Simulation summary

[r2SCAN+rVV10] CrTa2Te6 (P-1): magnetisation = 0.023 T, spin polarisation at Fermi level = -35 %